Calculated properties

- K3WBr2Cl6 (C2/m): r2SCAN+U+rVV10 electron density of states mass 9.7 m_e, effective density of conduction states at 300 K 7.6e+20 per cm³, distance to the next conduction band of its spin 0.00 eV, distance to the conduction bottom of the other spin 0.56 eV, hole mass 5.0 m_e, hole density of states mass 4.2 m_e
- IrSb2 (P21/c), holes in the valence band: HSE06 + SOC Seebeck coefficient at 600 K (doping 1e+18 per cm³) 591 μV/K, Seebeck coefficient at 600 K (doping 1e+19 per cm³) 397 μV/K, Seebeck coefficient at 600 K (doping 1e+20 per cm³) 207 μV/K, Seebeck coefficient at 600 K (doping 1e+21 per cm³) 80 μV/K
- Ti3V2WP6O24 (R3): r2SCAN+U and HSE06 largest shear thickness coupling k2 0.1 %, largest clamped film e31f 0.10 C/m², largest harvesting figure 0.13 GPa
- Y8SbTe4Se3 (R-3m): r2SCAN+rVV10 volume 27 Å³/atom